O10Si3SrY2 in P-1, triclinic / r²SCAN / formation energy from the elements -3.44 eV/atom
La5Tl3 in I4/mcm, tetragonal / HSE (remark: doubtful: it includes the strain energy of another functional's geometry) / formation energy from the elements -0.47 eV/atom
KF4 in P4/mbm / r²SCAN / formation energy from the elements -1.19 eV/atom
C13H11BrO5 in P-1, triclinic / r²SCAN+rVV10 / formation energy from the elements -0.30 eV/atom
CrRh5Pd2 in I4/mmm / r²SCAN / formation energy from the elements -0.05 eV/atom
Ba2SrZn2 in P-3m1, trigonal / GGA-PBEsol / formation energy from the elements -0.06 eV/atom
ordered Mg0.125Cd0.875O in P3m1, trigonal / GGA-PBEsol / formation energy from the elements -1.21 eV/atom
half-Heusler HoNiSb / revPBE+D3 / formation energy from the elements -0.94 eV/atom